Computed values

PBEsol+DMFT predicts that RuPt (space group R-3m) has an electronic heat capacity coefficient γ of 4.720 mJ/(mol K²). PBEsol+DMFT predicts that a (110) slab of MoAl (space group Fd-3m) (4.4 Å film) has an electronic heat capacity coefficient γ of 6.176 mJ/(mol K²). PBEsol+DMFT gives PdNi₅Te₆Se₂ (space group R3m) (at 0.5 GPa) an electronic heat capacity coefficient γ of 30.00 mJ/(mol K²). PBEsol+DMFT gives Cr3Si-type Mo₃Pt an electronic heat capacity coefficient γ of 11.468 mJ/(mol K²). PBEsol+DMFT gives TiCo₆Sn₆ (space group P6/mmm) an electronic heat capacity coefficient γ of 41.52 mJ/(mol K²). PBEsol+DMFT gives ScNiPt3Au (space group R3m) an electronic heat capacity coefficient γ of 12.126 mJ/(mol K²). PBEsol+DMFT gives HfTi2PdNi3As4 (space group Pm) an electronic heat capacity coefficient γ of 6.04 mJ/(mol K²). PBEsol+DMFT predicts that Fe₄TiSi₃ (space group P4/mmm) (-2% biaxial strain in the (001) plane) has an electronic heat capacity coefficient γ of 5.408 mJ/(mol K²). PBEsol+DMFT predicts that Zr₄TiZn (space group P4/mmm) has an electronic heat capacity coefficient γ of 19.548 mJ/(mol K²). PBEsol+DMFT predicts that Ta2FeSi2 (space group P4/mbm) (at 6 GPa) has an electronic heat capacity coefficient γ of 2.340 mJ/(mol K²). PBEsol+DMFT gives Os₂Co₃Ge (space group P-3m1) an electronic heat capacity coefficient γ of 23.892 mJ/(mol K²). PBEsol+DMFT predicts that RuNi₅Cu₂ (space group P-6m2) (at 2.5 GPa) has an electronic heat capacity coefficient γ of 124.32 mJ/(mol K²). PBEsol+DMFT gives NbPtS₂Se₂ (space group Pm) an electronic heat capacity coefficient γ of 7.482 mJ/(mol K²). PBEsol+DMFT gives VMnFeGa (space group F-43m) (+1.2% uniaxial strain along [111]) an electronic heat capacity coefficient γ of 17.916 mJ/(mol K²). PBEsol+DMFT predicts that HgHfTiAg (space group Cmm2) has an electronic heat capacity coefficient γ of 4.300 mJ/(mol K²). PBEsol+DMFT gives a (11-20) slab of Ti₂V₂CN₃ (space group R-3m) (4.4 Å film) an electronic heat capacity coefficient γ of 11.320 mJ/(mol K²).